Calculated properties

Q: What does r2SCAN give for tetragonal Zn2Au9Sr (space group No. 141)?
A: The unit-cell volume (Z = 4) is 907.2 Å³.